First-principles data

- Ti6Ga2C (No. 225): DFT-r2SCAN (remark: doubtful) cell volume (Z = 4) 547.8 Å³, volume per atom 15.22 Å³
- lithium aluminum disulfide (No. 156): WC volume of the conventional unit cell (Z = 1) 78.58 Å³
- Co3PtNi2 (No. 156): DFT (LDA) cell volume 66.63 Å³, number of atoms in the cell 6
- rhombohedral caesium germanium chloride (No. 160): MS2 conventional cell volume (hexagonal axes) 485.2 Å³, number of formula units Z 3
- PbSnTe2 (C2/m): MACE-MPA-0 (machine-learned potential) unit-cell volume 818.3 Å³, number of atoms in the cell 24
- MoTe4Br (P-1): DFT (LDA) unit cell volume (12 atoms) 345.9 Å³, volume per atom 28.83 Å³
- Cs12Sn2Sb6O (No. 164): r2SCAN+rVV10 unit cell volume 902.2 Å³, number of atoms in the cell 21
- Li6MgCl8 (P-42m): DFT-r2SCAN conventional cell volume 328.8 Å³, number of formula units Z 1
- HfZrTi2S8 (No. 2): rVV10 conventional cell volume 255.4 Å³, number of formula units Z 1, volume per atom 21.28 Å³
- K2PbSe2 (No. 164): DFT-PBEsol cell volume 160.5 Å³, number of formula units Z 1
- TaTiMo10 (C2/m): MACE-MPA-0 (machine-learned potential) unit cell volume (24 atoms) 382.1 Å³
- Zn2In3 (P-3m1): WC unit cell volume 112.0 Å³, number of formula units Z 1
- YNi2GeP (No. 107): DFT-PBEsol volume of the conventional unit cell 145.8 Å³, number of atoms in the cell 10, volume per atom 14.58 Å³
- ScHOSe (No. 11): mBEEF volume of the conventional unit cell (Z = 2) 117.2 Å³
- RuAuBi2O6 (No. 146): DFT-PBEsol unit cell volume (hexagonal axes, 30 atoms) 420.5 Å³
- PbSnSeS (No. 26): r2SCAN+rVV10 volume of the unit cell (Z = 2) 214.0 Å³
- W3MoSe2Te6 (No. 156): r2SCAN+rVV10 cell volume 291.9 Å³, number of formula units Z 1
- La2Ir (No. 36): DFT-r2SCAN cell volume (Z = 4) 351.7 Å³
- alpha-zinc aluminum sulfide: DFT-r2SCAN unit cell volume 1007 Å³, number of atoms in the cell 56
- ordered YSe0.25S1.75 (No. 1): DFT-r2SCAN unit cell volume 281.1 Å³, number of atoms in the cell 12
- Na2ZrSe3 (No. 12): DFT-PBE cell volume V 588.7 Å³, number of formula units Z 4
- LiPtSb (No. 194): DFT-r2SCAN unit cell volume 106.1 Å³, number of atoms in the cell 6
- Pr3Fe4RhB2 (No. 127): DFT-PBE unit cell volume 338.6 Å³, number of formula units Z 2
- TaSn (No. 44): DFT-r2SCAN conventional cell volume 897.2 Å³, number of formula units Z 22
- FrAuI2Cl (No. 139): r2SCAN+rVV10 unit cell volume 750.8 Å³, number of formula units Z 4
- ordered Cs0.5Rb1.5TlAgTe2 (No. 6): r2SCAN+SOC volume of the unit cell 467.6 Å³, number of atoms in the cell 12
- Ba2CeMoO6 (No. 128): r2SCAN+U cell volume V (20 atoms) 309.4 Å³
- V6WGe (No. 200): r2SCAN+SOC volume of the unit cell 109.5 Å³, number of atoms in the cell 8, volume per atom 13.69 Å³
- Au4In4SnSb3 (No. 38): DFT-r2SCAN cell volume V 600.8 Å³, number of atoms in the cell 24
- antiperovskite Co3ZnC: DFT-PBEsol conventional cell volume 49.99 Å³, number of atoms in the cell 5
- FeCoPt (No. 156): EAM (force field) cell volume 36.89 Å³, number of atoms in the cell 3
- CaY2C6 (No. 12): DFT-r2SCAN unit cell volume (18 atoms) 258.1 Å³, volume per atom 14.34 Å³